| compound | space group | functional | result |
|---|---|---|---|
| cubic Be1 O1 | #223 | PET-OMAD-S (machine-learned potential) | unit cell volume 100.7 Å³; number of atoms in the cell 12 |
| cubic Br3 F1 K4 | #221 | PET-OMAD-S (machine-learned potential) | unit cell volume 257.3 Å³; number of formula units Z 1 |
| rhombohedral Bi2 Te3 | #160 | HSE06+D3 | unit cell volume (hexagonal axes) 491.8 Å³; number of atoms in the cell 15 |
| monoclinic Ca1 Rb2 Se4 Th1 | #10 | r2SCAN+rVV10 | unit cell volume 256.8 Å³; number of atoms in the cell 8 |